MgCdS2 (space group P-4m2)
functional: MACE-MPA-0 (machine-learned potential)
unit cell volume: 98.68 Å³
number of atoms in the cell: 4

monoclinic YLiO₂ (space group P2₁/c)
functional: PBEsol
unit cell volume: 204.0 Å³
number of formula units Z: 4

Ca-Pd-Cu-Ga compound CaPd₄CuGa₂ (space group R3̄m)
functional: r2SCAN
unit cell volume (hexagonal axes, 24 atoms): 398.2 Å³
volume per atom: 16.59 Å³

gold iodide (AuI) (space group P4₂/ncm)
functional: r2SCAN0
unit cell volume (8 atoms): 288.1 Å³

ordered SrSb₀.₅As₂.₅ (space group Cm)
functional: PBEsol
unit cell volume: 417.1 Å³
number of atoms in the cell: 16
volume per atom: 26.07 Å³

La-Cu-Al compound La₂Cu₅Al₁₂ (space group R3̄m)
functional: r2SCAN
unit cell volume (hexagonal axes): 946.8 Å³
number of atoms in the cell: 57

CsCl2F (space group P4/mmm)
functional: r2SCAN+rVV10
unit cell volume (Z = 1): 117.9 Å³
volume per atom: 29.47 Å³

V-Fe-Co-Au compound VFeCoAu (space group Pmmm)
functional: PBEsol
remark: doubtful
unit cell volume: 49.95 Å³
number of formula units Z: 1

cadmium bismuth sulfide (CdBi₂S₄) (space group C2/m)
functional: PBEsol
unit cell volume: 668.9 Å³
number of formula units Z: 4
volume per atom: 23.89 Å³

titanium niobium vanadium nitride (TiNb₄VN₆) (space group Pmm2)
functional: PET-OMAD-S (machine-learned potential)
unit cell volume (12 atoms): 120.5 Å³

Ti-Nb-Al compound Ti₂NbAl₃ (space group P6̄m2)
functional: PBEsol
unit cell volume: 98.96 Å³
number of formula units Z: 1
volume per atom: 16.49 Å³

copper silicide (Cu₇Si₃) (space group Im3̄m)
functional: r2SCAN
unit cell volume (40 atoms): 530.4 Å³
volume per atom: 13.26 Å³

ZrHfSi4 (space group C2/m)
functional: r2SCAN
unit cell volume (24 atoms): 395.2 Å³

aluminum tin sulfide (Al₂SnS₄) (space group Pnna)
functional: r2SCAN+rVV10
unit cell volume (Z = 4): 653.5 Å³
volume per atom: 23.34 Å³

barium magnesium oxide (Ba₃MgO₄) (space group P6₃/mmc)
functional: r2SCAN
unit cell volume (16 atoms): 298.0 Å³

Ir2Cu3 (space group R-3m)
functional: r2SCAN
unit cell volume (hexagonal axes, 15 atoms): 192.9 Å³
volume per atom: 12.86 Å³

Ru-Al compound RuAl₂ (space group I4/mmm)
functional: r2SCAN-L
unit cell volume (Z = 2): 82.48 Å³

Bi₃As₂Se₂ (space group P1̄)
functional: PBEsol
unit cell volume: 197.3 Å³
number of atoms in the cell: 7

lutetium gold selenide (LuAuSe₂) (space group R3̄m)
functional: r2SCAN+rVV10
unit cell volume (hexagonal axes, Z = 3): 336.5 Å³
volume per atom: 28.04 Å³

Ni-Ag-Sn compound NiAgSn₆ (space group R3̄)
functional: PET-OMat-S (machine-learned potential)
unit cell volume (hexagonal axes, 24 atoms): 593.6 Å³

calcium nitride (Ca₂N) (space group R3̄m)
functional: r2SCAN
unit cell volume (hexagonal axes, 9 atoms): 215.3 Å³

LaMg3P3 (space group R-3)
functional: r2SCAN
unit cell volume (hexagonal axes, Z = 6): 1005 Å³

ZnTl₂SiTe₄ (space group I4̄2m)
functional: PBEsol
unit cell volume (Z = 2): 465.5 Å³
volume per atom: 29.09 Å³

Y2Mg3Ge2 (space group P-1)
functional: SevenNet-l3i5 (machine-learned potential)
unit cell volume (7 atoms): 159.1 Å³

potassium copper manganese sulfide (KCu₃MnS₄) (space group P4̄3m)
functional: revPBE
unit cell volume: 202.4 Å³
number of atoms in the cell: 9

magnesium yttrium gold silicide (Mg₃Y₃AuSi₂) (space group P6̄2m)
functional: PBEsol
unit cell volume (9 atoms): 190.0 Å³

Hg3(SeO4)(TeO3)2 (space group P21)
functional: r2SCAN+rVV10
unit cell volume: 479.0 Å³
number of atoms in the cell: 32

Pb5Se4Te (space group I4/mmm)
functional: r2SCAN
unit cell volume (20 atoms): 612.3 Å³

Si₆CSn₂Ge₃ (space group C2)
functional: SevenNet-0 (machine-learned potential)
unit cell volume: 501.3 Å³
number of formula units Z: 2

TaKO₂S (space group P4mm)
functional: PET-OMat-S (machine-learned potential)
unit cell volume: 94.56 Å³
number of formula units Z: 1

Hf2NiS4 (space group Cm)
functional: HSE06
unit cell volume: 267.0 Å³
number of formula units Z: 2
volume per atom: 19.07 Å³

Be₂Cd₂S₃Se (space group R3m)
functional: r2SCAN
unit cell volume (hexagonal axes): 488.9 Å³
number of formula units Z: 3